Calculated properties

Within G0W0 with spin-orbit coupling, 2H-stannic sulfide (P3̄m1) is found to have a calculated energy band gap of 2.30 eV. As measured, SnS2 (P-3m1) has a band gap of 2.3 eV (hexagonal).
Al₇Ta (Fm3̄m) was studied in r²SCAN, where its reflectance at 450 nm equals 62 %, its reflectance at 550 nm equals 66 %, its reflectance at 633 nm equals 75 % and its reflectance at 650 nm equals 76 %.
Ge3PO4F3 (P1) was studied in r²SCAN, where its electron effective mass equals 1.35 mₑ.
The point defect V_Hf in hafnium triselenide (HfSe₃) (P2₁/m) was studied in r2SCAN+rVV10 with HSE06 band edges, where its number of unpaired spins in charge state 0 equals 0.00, its number of unpaired spins in charge state -1 equals 1 and its number of unpaired spins in charge state -2 equals 0.00.
Within r2SCAN+rVV10 with HSE06 band edges, the point defect Hᵢ in AuYS₂ (R3̄m) (under the most favorable growth conditions for the defect) (remark: further charges may be stable) is found to have an energy of defect formation with the Fermi level at the gap centre of 1.59 eV.
CrScZnS₄ (Imma) was studied in r²SCAN, where its root-mean-square displacement of chromium atoms along a at 298 K equals 0.079 angstrom, its b-axis RMS displacement of Cr at 298 K equals 0.076 angstrom, its √⟨u_c²⟩ of Cr at 298 K equals 0.078 angstrom, its root-mean-square displacement of sulfur atoms along a at 298 K equals 0.085 angstrom, its b-axis RMS displacement of S at 298 K equals 0.081 angstrom and its √⟨u_c²⟩ of S at 298 K equals 0.084 angstrom.
Within r2SCAN+rVV10, Au(100)/RbN₃(112) is found to have a minimum interfacial distance of 2.35 angstrom and an interface dipole of 1.64 eV.
Within r²SCAN, AlMn₃Hf₂ (R3̄m) is found to have an average volume per atom of 16.3 Å³/atom.